First-principles data

Compound	Theory	Remark	Electron barrier from the lower sheet into the upper [eV]
PtS2/MoSTe van der Waals heterostructure	r2SCAN+rVV10 with HSE06 band edges	-	-0.857
WSeTe/WTeSe van der Waals heterostructure	r2SCAN+rVV10 with HSE06 band edges	-	0.677
InOBr/ZrS2 van der Waals heterostructure	r2SCAN+rVV10 with HSE06 band edges	-	0.717
phosphorene/MoTeSe van der Waals heterostructure	r2SCAN+rVV10 with HSE06 band edges	-	0.365
WS2/GeI2 van der Waals heterostructure	r2SCAN+rVV10 with HSE06 band edges	-	-0.210
ZrSeS on ZrSe2	r2SCAN+rVV10 with HSE06 band edges	-	0.0483
ZrSe3/WSi2N4 van der Waals heterostructure	r2SCAN+rVV10 with HSE06 band edges	-	-1.601
SnS2/MoS2 van der Waals heterostructure	r2SCAN+rVV10 with HSE06 band edges	-	-0.758
SnSe2/TeO2 van der Waals heterostructure	r2SCAN+rVV10 with HSE06 band edges	-	-2.080
PtSe2 on MoS2	r2SCAN+rVV10 with HSE06 band edges	-	0.0257
WSTe/GeBi2Te4 van der Waals heterostructure	r2SCAN+rVV10 with HSE06 band edges	unreliable, as it has next to no gap	1.64
MoSi2N4 on arsenene	r2SCAN+rVV10 with HSE06 band edges	-	-0.0664
LaOCl/ZrNI van der Waals heterostructure	r2SCAN+rVV10 with HSE06 band edges	-	2.03
GaGeTe on phosphorene	r2SCAN+rVV10 with HSE06 band edges	-	0.026
CdCl2 on HfSe3	r2SCAN+rVV10 with HSE06 band edges	-	1.08
PtSeS/PtSTe van der Waals heterostructure	r2SCAN+rVV10 with HSE06 band edges	-	-0.519
PtSeS/In2Se3-tet van der Waals heterostructure	r2SCAN+rVV10 with HSE06 band edges	-	-0.558